DFT results

| Formula | Symmetry | Theory | Result |
|---|---|---|---|
| La2Pd4InSb3 | P-4m2, no. 115 | DFT (r2SCAN) | unit cell volume 226.9 Å³; number of formula units Z 1 |
| ZrNb3Ru | R3m, no. 160 | PET-OMAD-S (machine-learned potential) | unit cell volume (hexagonal axes) 257.4 Å³; number of atoms in the cell 15 |
| Ta2O5 (ditantalum pentoxide) | Cmmm, no. 65 | PET-OMAD-S (machine-learned potential) | volume of the unit cell (14 atoms) 192.9 Å³ |
| K7NaSc8Cl16F16 | Fmm2, no. 42 | DFT (r2SCAN) | conventional cell volume 4245 Å³; number of formula units Z 4 |